First-principles data

crystal, symmetry, theory, remark, result
HfTeO₅ (1 0 0) surface, #9, r2SCAN, may be polar, γ_surf 1.34 J m⁻²
Fe₃Mn₃Si₂, #160, r2SCAN, the magnetic order is undecided, magnetic moment 0.00 μB per atom
Sc2CoAl4Ge2, I4/mmm, r2SCAN, -, ρλ product along the least favorable axis 75.1 ×10⁻¹⁶ Ω m²
Sr2NiCu, R3m, PBEsol, doubtful, average Fermi velocity 3.721 10⁵ m/s; c-axis Drude plasma frequency 3.771 eV; ρλ along the c-axis 18.67 10⁻¹⁶ Ω m²